Computed values

ZnIrSrO₅ (C2/c, No. 15) was studied in HSEsol, where its density of states within about 0.4 eV of the Fermi energy equals 0.010 states/eV per atom and its largest single-site spin moment (m_max) equals 1.350 Bohr magnetons. Within AM05, CoScBC (Pmc2₁, No. 26) is found to have a density of states within about 0.4 eV of the Fermi energy of 0.615 states/eV per atom. A substitutional platinum impurity at the iridium site (next to 10 Ir and 2 Rh) in RhIr₇ (Fm3̄m, No. 225) (site fraction 1/28) was studied in HSE06, where its density of states within about 0.4 eV of the Fermi energy equals 0.718 states/eV per atom. Within PBEsol, Al₄Fe₈U (C2/m, No. 12) (remark: doubtful) is found to have a density of states within about 0.4 eV of the Fermi energy of 1.115 states/eV per atom, a spin polarisation near the Fermi level of -18.33 % and a largest single-site spin moment (m_max) of 1.715 Bohr magnetons. Within rMS-RPBEl, Pt₄SrO₈ (R3̄m, No. 166) is found to have a density of states within about 0.4 eV of the Fermi energy of 0.665 states/eV per atom. CaF2-type NiSi₂ was studied in rMS-RPBEl, where its density of states within about 0.4 eV of the Fermi energy equals 0.309 states/eV per atom. Ge substituting for Al (next to 2 Al) in Y3CuAl3 (P-1) (1 in 12) was studied in PBEsol, where its density of states within about 0.4 eV of the Fermi energy equals 0.832 states/eV per atom. Within r2SCAN+rVV10, Al₂Co₂Si (P3̄m1, No. 164) is found to have a density of states within about 0.4 eV of the Fermi energy of 0.558 states/eV per atom.